DFT results

compound	space group	case	functional	result
BaPdSi3	I4mm	-	r2SCAN	mean absorption of a small sphere in water from 700 to 1350 nm 6.3 μm² per μm³; mean absorption of a small sphere in water from 400 to 700 nm 14.2 μm² per μm³
rhombohedral CoPtO₂ (platinum cobaltate)	R3̄m, No. 166	-	r2SCAN	mean absorption of a small sphere in water from 700 to 1350 nm 7.1 μm² per μm³; mean absorption of a small sphere in water from 400 to 700 nm 16.6 μm² per μm³
orthorhombic Y₃Si₂C₂	Cmmm, No. 65	-	r²SCAN+rVV10	mean absorption of a small sphere in water from 700 to 1350 nm 6.8 μm² per μm³; mean absorption of a small sphere in water from 400 to 700 nm 17.2 μm² per μm³
orthorhombic SrMg₂Pt	Cmcm, No. 63	-	r2SCAN	mean absorption of a small sphere in water from 700 to 1350 nm 5.8 μm² per μm³; mean absorption of a small sphere in water from 400 to 700 nm 31.1 μm² per μm³
tetragonal RuZnSn₄	I4/mcm, No. 140	-	r2SCAN	mean absorption of a small sphere in water from 700 to 1350 nm 2.2 μm² per μm³; mean absorption of a small sphere in water from 400 to 700 nm 7.4 μm² per μm³
orthorhombic YNiAl₂	Cmcm, No. 63	-	r2SCAN	mean absorption of a small sphere in water from 700 to 1350 nm 4.9 μm² per μm³; mean absorption of a small sphere in water from 400 to 700 nm 18.1 μm² per μm³
tetragonal CaNiAs	I4₁md, No. 109	-	r2SCAN	mean absorption of a small sphere in water from 700 to 1350 nm 8.0 μm² per μm³; mean absorption of a small sphere in water from 400 to 700 nm 31.8 μm² per μm³
C15 CaNi₂	Fd3̄m, No. 227	-	r2SCAN	mean absorption of a small sphere in water from 700 to 1350 nm 5.0 μm² per μm³; mean absorption of a small sphere in water from 400 to 700 nm 22.4 μm² per μm³
cubic Lu₃ScPd₄	Im3̄m, No. 229	wavelength: 633, thickness: 10	PBEsol	mean absorption of a small sphere in water from 700 to 1350 nm 6.4 μm² per μm³; mean ε2 of the transitions between bands from 800 to 2500 nm 9.0